compound, symmetry, functional, remark, result
Ta2Nb9, No. 12, r2SCAN meta-GGA, -, elastic constant (C11) 213 GPa; elastic constant (C12) 157 GPa; elastic constant (C13) 170 GPa; elastic constant (C22) 220 GPa; elastic constant (C23) 160 GPa; elastic constant (C33) 209 GPa
BiInTe2, R3m, r²SCAN+rVV10, -, elastic constant (C11) 47.5 GPa; elastic constant (C12) 19.9 GPa; elastic constant (C13) 16.9 GPa; elastic constant (C33) 42.0 GPa; elastic constant (C44) 15.9 GPa; elastic constant (C14) -4.2 GPa
KZn(BH4)3, No. 146, r2SCAN meta-GGA, -, elastic constant (C11) 14.2 GPa; elastic constant (C12) 5.7 GPa; elastic constant (C13) 4.1 GPa; elastic constant (C33) 13.7 GPa; elastic constant (C44) 0.7 GPa; elastic constant (C14) -1.0 GPa
ZrTa2Nb6, No. 12, r2SCAN meta-GGA, -, elastic constant (C46) 15.5 GPa
Ta2NbRu, No. 123, r2SCAN meta-GGA, -, elastic constant (C11) 361 GPa; elastic constant (C12) 192 GPa; elastic constant (C13) 156 GPa; elastic constant (C33) 354 GPa; elastic constant (C44) 101 GPa; elastic constant (C66) 91.3 GPa
BaAg2GeSe2S2, C2, r²SCAN+rVV10 and r²SCAN, -, elastic constant (C44) 21.8 GPa; elastic constant (C55) 21.5 GPa; elastic constant (C66) 18.7 GPa; elastic constant (C15) -11.6 GPa; elastic constant (C25) -9.7 GPa; elastic constant (C35) -12.7 GPa
AgGaAl14, Amm2, r2SCAN meta-GGA, -, elastic constant (C11) 135 GPa; elastic constant (C12) 66.1 GPa; elastic constant (C13) 65.8 GPa; elastic constant (C22) 141 GPa; elastic constant (C23) 67.7 GPa; elastic constant (C33) 137 GPa
BaSc2Te4, No. 62, r²SCAN+rVV10, -, elastic constant (C11) 84.4 GPa; elastic constant (C12) 26.0 GPa; elastic constant (C13) 31.3 GPa; elastic constant (C22) 80.4 GPa; elastic constant (C23) 35.3 GPa; elastic constant (C33) 83.3 GPa
Mn2CrSe4, No. 2, r2SCAN meta-GGA, -, elastic constant (C44) 45.0 GPa; elastic constant (C55) 35.4 GPa; elastic constant (C66) 30.1 GPa; elastic constant (C14) 3.7 GPa; elastic constant (C15) 14.1 GPa; elastic constant (C16) -10.0 GPa
SrCaMn(PO4)2, P-1, r²SCAN+U, -, elastic constant (C44) 44.8 GPa; elastic constant (C55) 38.6 GPa; elastic constant (C66) 29.7 GPa; elastic constant (C14) 10.0 GPa; elastic constant (C15) 12.1 GPa; elastic constant (C16) 4.7 GPa
LaFeO3, No. 74, r²SCAN+U, -, elastic constant (C11) 303 GPa; elastic constant (C12) 107 GPa; elastic constant (C13) 117 GPa; elastic constant (C22) 265 GPa; elastic constant (C23) 130 GPa; elastic constant (C33) 340 GPa
AgPd2Te2, No. 12, r2SCAN meta-GGA, -, elastic constant (C46) -4.2 GPa
Rb3VF6, No. 12, r²SCAN+U, -, elastic constant (C44) 0.4 GPa; elastic constant (C55) 18.2 GPa; elastic constant (C66) 2.2 GPa; elastic constant (C15) 5.7 GPa; elastic constant (C25) -6.4 GPa; elastic constant (C35) -7.7 GPa
Y3Pd4Al7, No. 12, r2SCAN meta-GGA, -, elastic constant (C46) 1.0 GPa
Pd3Se2, C2/c, r2SCAN meta-GGA, elastically unstable, elastic constant (C46) 14.2 GPa
CaBi2ZrO6, No. 146, r2SCAN meta-GGA, -, elastic constant (C11) 132 GPa; elastic constant (C12) 88.8 GPa; elastic constant (C13) 28.5 GPa; elastic constant (C33) 88.4 GPa; elastic constant (C44) 27.7 GPa; elastic constant (C14) 13.8 GPa
La3NiGa, No. 12, r2SCAN meta-GGA, -, elastic constant (C11) 81.4 GPa; elastic constant (C12) 29.2 GPa; elastic constant (C13) 43.6 GPa; elastic constant (C22) 92.9 GPa; elastic constant (C23) 33.0 GPa; elastic constant (C33) 47.0 GPa
BaPt2Al2, No. 139, r2SCAN meta-GGA, -, elastic constant (C11) 113 GPa; elastic constant (C12) 49.2 GPa; elastic constant (C13) 42.8 GPa; elastic constant (C33) 50.1 GPa; elastic constant (C44) 36.3 GPa; elastic constant (C66) 16.5 GPa
ZrAs2O7, No. 14, r2SCAN meta-GGA, -, elastic constant (C11) 60.2 GPa; elastic constant (C12) 15.6 GPa; elastic constant (C13) -26.4 GPa; elastic constant (C22) 47.2 GPa; elastic constant (C23) 7.2 GPa; elastic constant (C33) 59.5 GPa
BaAg2SnS4, I222, r2SCAN meta-GGA, -, elastic constant (C44) 14.6 GPa; elastic constant (C55) 16.7 GPa; elastic constant (C66) 18.8 GPa
WIr5, No. 65, r2SCAN meta-GGA, -, elastic constant (C44) 254 GPa; elastic constant (C55) 286 GPa; elastic constant (C66) 252 GPa
Na2CdCl4, Pbam, r2SCAN meta-GGA, -, elastic constant (C44) 15.6 GPa; elastic constant (C55) 9.5 GPa; elastic constant (C66) 12.4 GPa
Y3ScC2S2, P3m1, r2SCAN meta-GGA, -, elastic constant (C11) 219 GPa; elastic constant (C12) 67.9 GPa; elastic constant (C13) 53.9 GPa; elastic constant (C33) 248 GPa; elastic constant (C44) 76.5 GPa; elastic constant (C14) 6.4 GPa
LaInGa, P3m1, r2SCAN meta-GGA, -, elastic constant (C11) 138 GPa; elastic constant (C12) 36.9 GPa; elastic constant (C13) 33.1 GPa; elastic constant (C33) 80.9 GPa; elastic constant (C44) 46.5 GPa; elastic constant (C14) -10.2 GPa
Tl2MoO4, No. 5, r2SCAN meta-GGA, -, elastic constant (C11) 36.9 GPa; elastic constant (C12) 18.7 GPa; elastic constant (C13) 14.2 GPa; elastic constant (C22) 37.4 GPa; elastic constant (C23) 12.2 GPa; elastic constant (C33) 40.7 GPa
Rb2AuH3, C2/c, r2SCAN meta-GGA, -, elastic constant (C46) -1.1 GPa
La4Ag3Au, Pm, r2SCAN meta-GGA, -, elastic constant (C44) 21.7 GPa; elastic constant (C55) 11.4 GPa; elastic constant (C66) 17.9 GPa; elastic constant (C15) 0.3 GPa; elastic constant (C25) 0.1 GPa; elastic constant (C35) -0.5 GPa
AgSO3F, C2/m, r²SCAN+rVV10, elastically unstable, elastic constant (C44) 5.4 GPa; elastic constant (C55) 13.9 GPa; elastic constant (C66) 1.3 GPa; elastic constant (C15) 1.6 GPa; elastic constant (C25) -1.9 GPa; elastic constant (C35) 1.2 GPa
Sr2AgAu2, No. 71, r2SCAN meta-GGA, -, elastic constant (C44) 20.0 GPa; elastic constant (C55) 22.9 GPa; elastic constant (C66) 27.6 GPa
Mg2Pd3Zn3, Pmmm, r2SCAN meta-GGA, -, elastic constant (C11) 159 GPa; elastic constant (C12) 72.1 GPa; elastic constant (C13) 108 GPa; elastic constant (C22) 164 GPa; elastic constant (C23) 105 GPa; elastic constant (C33) 114 GPa
Pd4PtZn5, No. 123, r2SCAN meta-GGA, -, elastic constant (C11) 268 GPa; elastic constant (C12) 100 GPa; elastic constant (C13) 145 GPa; elastic constant (C33) 200 GPa; elastic constant (C44) 86.8 GPa; elastic constant (C66) 58.9 GPa
NaTm(SO4)2, No. 11, r2SCAN meta-GGA, -, elastic constant (C11) 92.8 GPa; elastic constant (C12) 24.7 GPa; elastic constant (C13) 14.2 GPa; elastic constant (C22) 158 GPa; elastic constant (C23) 31.2 GPa; elastic constant (C33) 46.9 GPa